trigonal KLiReBr₆ (#163) by r²SCAN+rVV10 → average K Bader charge 0.85 e, average Li Bader charge 0.91 e, average Re Bader charge 1.51 e, average Br Bader charge -0.55 e